Computed values

* orthorhombic LaScO3 (Pnma), La vacancy, in the growth that favours it most: r²SCAN with HSE06 band edges formation energy E_f of the defect with charge +3 for a Fermi level at the top of the valence band 2.96 eV, formation energy E_f of the defect with charge +2 for a Fermi level at the top of the valence band 3.11 eV, formation energy E_f of the defect with charge +1 for a Fermi level at the top of the valence band 3.88 eV, formation energy E_f of the defect with charge 0 for a Fermi level at the top of the valence band 5.25 eV, formation energy E_f of the defect with charge -1 for a Fermi level at the top of the valence band 6.42 eV, formation energy E_f of the defect with charge -2 for a Fermi level at the top of the valence band 7.35 eV